DFT results

amorphous Si$_{0.76}$Al$_{0.17}$Mg$_{0.07}$O$_{1.845}$ / DFT (r2SCAN) (remark: a learned potential made the glass) / formation energy -2.920 eV/atom